First-principles data

| Compound | Space group | Case | Functional | Remark | Result |
|---|---|---|---|---|---|
| NaAg3ZrSe4 | P-43m | Pb substituting for Na, 1 in 4 | PET-OMat-S (machine-learned potential) | - | substitution energy 2.02 eV |
| rhombohedral BaCa2MoO6 | #148 | - | r2SCAN | - | shear modulus 42.4 GPa; Young's modulus 109 GPa; Poisson ratio 0.28; density 4.10 g/cm³; hydrostatic bulk modulus 79.6 GPa; universal anisotropy index 0.96 |
| tetragonal silver aluminum telluride | #122 | H(i) | r²SCAN, against HSE06's band edges | - | defect's donor level, below the conduction-band bottom 1.19 eV; defect's deepest level, from the nearer band edge 0.88 eV; defect's acceptor level, above the valence-band top 0.88 eV; formation energy of interstitial H⁺ at the valence-band top 1.05 eV |
| orthorhombic TaRh | #51 | - | PET-OMAD-S (machine-learned potential) | without LO-TO splitting | highest zone-center phonon frequency 202 cm-1 |
| orthorhombic Rb3ZnBr6 | #36 | - | r²SCAN+rVV10 | - | field gradient Vzz (Zn) 0.74 ×10²¹ V/m²; field gradient's asymmetry (Zn) 0.13; quadrupole coupling size (Zn) 2.18 MHz; highest NQR line (Zn) 0.653 MHz |
| orthorhombic La3Pd4Zn7 | #71 | - | r2SCAN | - | ratio of the second-greatest to the greatest of the three principal plasma energies 0.75; share of sunlight that a flat surface absorbs 36 %; transmittance of daylight through a film 200 nm thick 0.00 %; plasmonic quality −ε1/ε2 at 555 nm 0.41; reflectance at 555 nm 57 %; contrast of the reflectance between polarisations at 555 nm 9 points |
| monoclinic HfSn2F8 | #12 | - | r²SCAN+rVV10 | - | mean electron effective mass 1.20 m_e |
| Cs3Rb5H8 | R-3m | - | r²SCAN+rVV10 | - | formation energy -0.28 eV/atom |
| rhombohedral KInS2 | #166 | - | PBEsol | - | lowest optical phonon at the zone centre (negative if imaginary) 96.65 cm⁻¹; mean lattice thermal conductivity at 300 K 2.688 W/(m K); lattice thermal conductivity across the c axis at 300 K 2.976 W/(m K); lattice thermal conductivity along the c axis at 300 K 2.111 W/(m K); mean lattice thermal conductivity at 300 K with a single isotope of each element 2.695 W/(m K) |
| Ti6BiN | R-3m | - | r2SCAN | - | electrons per atom (filled shells, Ti 3d) 2.9; band centre from the Fermi level (filled shells, Ti 3d) -1.52 eV; electrons per atom (filled shells, Bi 6s) 1.6; band centre from the Fermi level (filled shells, Bi 6s) -12.33 eV; electrons per atom (filled shells, Bi 6p) 3.8; band centre from the Fermi level (filled shells, Bi 6p) -4.10 eV |
| Ba4VN4 | P-1 | - | HSE06+SOC | - | undoped conductivity over relaxation time (third, 300 K) 0.0014 ×10¹⁸ per Ω m s; undoped conductivity over relaxation time (third, 600 K) 0.12 ×10¹⁸ per Ω m s; undoped conductivity over relaxation time (third, 900 K) 0.56 ×10¹⁸ per Ω m s |
| Rh5Pt12Ag | C2/m | - | r2SCAN | - | electrons per atom (filled shells, Rh 4d) 8.2; band centre from the Fermi level (filled shells, Rh 4d) -2.76 eV; electrons per atom (filled shells, Pt 5d) 8.9; band centre from the Fermi level (filled shells, Pt 5d) -3.45 eV; electrons per atom (filled shells, Ag 4d) 9.8; band centre from the Fermi level (filled shells, Ag 4d) -4.62 eV |